* LiNaTa2O6 (R3): SevenNet-0+D3(BJ) (machine-learned potential) volume of the conventional unit cell (hexagonal axes) 341.1 Å³, number of atoms in the cell 30, volume per atom 11.37 Å³